{"formula": "Al3PAs2", "sg": "I-4m2", "case": "-1% biaxial strain in the (001) plane", "xc": "GFN1-xTB (tight binding)", "energy relative to the unstrained cell [meV/atom]": 1.219, "mean in-plane stress, positive in tension [GPa]": -0.921}
{"formula": "rhombohedral Au2GeTe", "sg": "#166", "xc": "r2SCAN", "unscreened plasma energy of free electrons [eV]": 7.55, "least unscreened plasma energy over polarisations [eV]": 7.36, "plasmonic quality −ε1/ε2 at 633 nm": 1.2, "sunlight absorbed by an opaque piece [%]": 22, "daylight through a 10 nm film [%]": 20}
{"formula": "Ca2Rh5Ga4", "sg": "Fmmm", "xc": "r2SCAN", "permittivity at 633 nm (ε1)": -4.5, "permittivity at 633 nm (ε2)": 12}
{"formula": "bixbyite In2O3", "sg": "Ia-3", "case": "Mg on In's site next to a vacancy of O", "xc": "HSE06", "net spin moment (charge +2) [μB]": 1, "net spin moment (charge +1) [μB]": 0}